With GFN1-xTB (tight binding), we obtain for CaTi2O4 [Cmcm] a cell volume V of 209.2 Å³ and a number of atoms in the cell of 28.